First-principles data

HfPtAl (P-62c), (10-10) surface, ending in Hf over Hf and 2 Pt
functional: DFT (r2SCAN)
surface energy σ: 2.2 J/m²

Cs5Ge2TeS6(1 1 -1) (P-1, #2)
functional: DFT (r2SCAN)
surface energy σ: 0.1 J/m²

Hf3SnO8(1 1 -1) (P1, #1)
functional: DFT (r2SCAN)
surface energy σ: 1.4 J/m²

Ti2Ag5 (I4/mmm), (110) surface, 10.2 Å film
functional: DFT-PBEsol
surface energy σ: 1.5 J/m²

Ti4WIr3 (Im-3m), (321) surface
functional: DFT-PBEsol
surface energy σ: 2.7 J/m²

CaHg3As6O18Br2(0 0 1) (P-1, #2)
functional: r2SCAN+rVV10
surface energy σ: 0.1 J/m²

Ti2N2S(0001) (P6_3/mmc, #194), outermost layer a half layer of S, subsurface Ti
functional: DFT (r2SCAN)
surface energy σ: 0.8 J/m²

Y2AgZn16(10-11) (R3m, #160)
functional: DFT (r2SCAN)
surface energy σ: 1.3 J/m²

alpha-BaZn2As2(0 0 1), outermost layer Ba, subsurface As
functional: DFT (r2SCAN)
surface energy σ: 0.7 J/m²

Nb2Mn3Al(20-21) (P6_3/mmc, #194)
functional: DFT (r2SCAN)
surface energy σ: 2.3 J/m²

Ti2Ni3Be(21-30) (P6_3/mmc, #194)
functional: DFT (r2SCAN)
surface energy σ: 2.5 J/m²

V6Mo (C2/m), (100) surface, 4.4 Å film
functional: DFT (LDA)
remark: doubtful: it includes the strain energy of another functional's geometry
surface energy σ: 3.1 J/m²

weberite-type Na2NiCrF7(0 1 1)
functional: DFT (r2SCAN)
surface energy σ: 0.6 J/m²

BaCu2Te2(0 0 1) (I4/mmm, #139), different surface termination
functional: DFT (r2SCAN)
remark: may be polar
surface energy σ: 1.1 J/m²

Li3SbNi2O6(0 1 0) (C2/m, #12), t_film = 13.4 Å
functional: r2SCAN+rVV10
surface energy σ: 1.6 J/m²

Co4ZnGa3(10-10) (R-3m, #166), t_film = 3.5 Å
functional: hybrid DFT (HSE06)
remark: doubtful: it includes the strain energy of another functional's geometry
surface energy σ: 1.1 J/m²